MgCd$_{2}$NpO$_{6}$ in P2$_{1}$/c, No. 14 | hybrid DFT (HSE06) | calculated smallest direct gap: 3.72 eV
GaAl$_{3}$AsSb$_{3}$ in Amm2, No. 38, P = 4 GPa | hybrid DFT (HSE06) | lowest Γ-point phonon frequency excluding acoustic modes (imaginary reported as negative): 44.39 cm^-1